First-principles data

Task: estimate the Tersoff (force field) result for Ge.
Answer: volume of the unit cell (8 atoms) 181.0 Å³

Task: estimate the r²SCAN result for MgAu2O4 [I41/a].
Answer: volume of the unit cell (28 atoms) 331.5 Å³

Task: estimate the PET-MAD-S 1.6 (machine-learned potential) result for PtAuAg2 [R-3m].
Answer: volume of the unit cell (hexagonal axes, Z = 3) 201.7 Å³

Q: What does r²SCAN give for NiZn2 [Pnma]?
A: The volume of the unit cell is 147.2 Å³ and the number of atoms in the cell is 12.

Task: estimate the r²SCAN result for Sc7GaS5 [Cmcm].
Answer: volume of the unit cell (52 atoms) 969.8 Å³

Q: What does r²SCAN give for LiVPO [Pmma]?
A: The volume of the unit cell is 106.5 Å³ and the number of formula units Z is 2.

Q: What does PBEsol give for FePt3Zn2 [P4/mmm]?
A: The volume of the unit cell (Z = 1) is 83.52 Å³.

Q: What does revTPSS give for Ir?
A: The volume of the unit cell (4 atoms) is 56.29 Å³.

Q: What does r²SCAN+rVV10 give for La6As2PSe3 [C2/m]?
A: The volume of the unit cell is 684.0 Å³, the number of atoms in the cell is 24 and the volume per atom is 28.50 Å³.

Task: estimate the LDA result for ordered BaMg2PSb0.5As0.5 [I4mm].
Answer: volume of the unit cell (20 atoms) 576.6 Å³

Q: What does HSE06 give for K2Mg2AsP [Pmna]?
A: The volume of the unit cell is 622.8 Å³ and the number of formula units Z is 4.

Q: What does HSE06 give for BaNiSi2 [R3m]?
A: The volume of the unit cell (hexagonal axes) is 247.6 Å³, the number of atoms in the cell is 12 and the volume per atom is 20.63 Å³.

Task: estimate the rMS-RPBEl result for Co3Zn2Sn [P-3m1].
Answer: volume of the unit cell 75.50 Å³ and number of formula units Z 1

Task: estimate the r²SCAN+U result for Mn2(SO4)3 [P212121].
Answer: volume of the unit cell (68 atoms) 899.6 Å³

Task: estimate the r²SCAN result for Pt4AgB [C2/c].
Answer: volume of the unit cell (Z = 4) 349.4 Å³

Q: What does PBEsol give for Zr4CoNiGe2Si2 [Cm]?
A: The volume of the unit cell is 320.2 Å³ and the number of atoms in the cell is 20.

Q: What does r²SCAN give for YSiTe3 [P21/c]?
A: The volume of the unit cell is 618.4 Å³ and the number of formula units Z is 4.

Q: What does MEAM (force field) give for MnFe2Ni [P4mm]?
A: The volume of the unit cell (4 atoms) is 47.07 Å³.

Q: What does PET-OMAD-S (machine-learned potential) give for hexagonal close-packed Ta?
A: The volume of the unit cell is 36.29 Å³, the number of atoms in the cell is 2 and the volume per atom is 18.15 Å³.

Task: estimate the r²SCAN result for TaPtSi [Pnma].
Answer: volume of the unit cell (Z = 4) 181.0 Å³

Task: estimate the MACE-MPA-0 (machine-learned potential) result for CsCl-type PdIn.
Answer: volume of the unit cell 35.67 Å³ and number of formula units Z 1

Q: What does HSE06 give for SrLaPt2Ga2 [P-3m1]?
A: The volume of the unit cell is 140.9 Å³ and the number of formula units Z is 1.

Q: What does WC give for CaMg2WO6 [R3]?
A: The volume of the unit cell (hexagonal axes) is 345.0 Å³ and the number of formula units Z is 3.

Q: What does SevenNet-l3i5 (machine-learned potential) give for BaPbSn2S6 [P4/mmm]?
A: The volume of the unit cell is 258.0 Å³, the number of formula units Z is 1 and the volume per atom is 25.80 Å³.

Task: estimate the PBE result for NiPd2Co [P-6m2].
Answer: volume of the unit cell (Z = 1) 53.53 Å³

Task: estimate the MACE-MPA-0+D3(BJ) (machine-learned potential) result for ordered Sb2Se1.5Te1.5 [Pm].
Answer: volume of the unit cell 287.6 Å³ and number of atoms in the cell 10

Task: estimate the r²SCAN+rVV10 result for Y3Cu4Ge4 [Immm].
Answer: volume of the unit cell 394.0 Å³, number of formula units Z 2 and volume per atom 17.91 Å³

Q: What does LDA give for Si3Ge5 [Cm]?
A: The volume of the unit cell is 334.0 Å³, the number of formula units Z is 2 and the volume per atom is 20.87 Å³.

Q: What does r²SCAN give for GdNiO3 [Pnma]?
A: The volume of the unit cell is 214.6 Å³, the number of atoms in the cell is 20 and the volume per atom is 10.73 Å³.

Task: estimate the r²SCAN+rVV10 result for BiSb11 [Cm].
Answer: volume of the unit cell (24 atoms) 746.9 Å³

Task: estimate the LDA result for BiGa2Al3As6 [P3m1].
Answer: volume of the unit cell (Z = 1) 288.6 Å³

Task: estimate the r²SCAN result for La3CuAl3Si2 [P-62m].
Answer: volume of the unit cell (9 atoms) 198.8 Å³ and volume per atom 22.09 Å³